compound & space group & case & theory & remark & result \\
\hline
LiH2I & P21/m & +0.75% biaxial strain in the (001) plane & rev-vdW-DF2 & - & E_strained − E_unstrained 0.216 meV/atom; average in-plane stress (tensile positive) 0.215 GPa \\
CuAu-I GaAlAs2 & - & arsenic interstitial, in the growth that favours it most & r2SCAN with HSE06 band edges & - & formation energy (E_F = E_g/2) 3.33 eV \\
Ca2MgSbO6 & P2_1/c & - & r²SCAN & - & electronic density of states at the Fermi level N(E_F) 0.45 per eV per atom \\
GaSb & F-43m & Fe migration by the interstitial mechanism, zinc-blende, charge +1, unpaired electrons: 3 & r²SCAN & The search reached its limit of time before it had tried every likely hop, so a lower path is likelier than usual; The lowest form's or the saddle's largest moves, in the smaller cell and then in HSE06, add up to over 0.8 Å, so HSE06's value is less sure & ΔE_m for 3D migration 0.27 eV \\
La3Mg3Ru2 & C2/m & - & r²SCAN & - & elastic modulus c46 -2.7 GPa \\
Y4In2CN & P-3m1 & - & r²SCAN & - & unscreened plasma frequency 3.67 eV; rms Fermi velocity ⟨v_F²⟩^(1/2) 5.18 ×10⁵ m/s; interconnect figure of merit ρλ 21.4 ×10⁻¹⁶ Ω m²; min. plasma freq. 0.66 eV; plasma frequency along the direction where it is highest 4.47 eV; product of bulk resistivity and mean free path (ρ_0λ) along the optimal axis 14.5 ×10⁻¹⁶ Ω m² \\
Nb2Fe5AlB2 & P4/mbm & - & r²SCAN & - & absolute value of eQV_zz/h at the aluminum nucleus 1.55 MHz; highest Al NQR frequency 0.465 MHz; electric field gradient (EFG) V_zz at boron nuclei 0.13 ×10²¹ V/m²; B-site field-gradient asymmetry parameter 0.96; absolute value of eQV_zz/h at the boron nucleus 0.131 MHz; highest B NQR frequency 0.075 MHz \\
(10-14)-oriented CaGa2As2O7 surface & R32 & terminated by O over Ga, O and O, from the bulk band edges & HSE06 & - & surface electron affinity 1.55 eV \\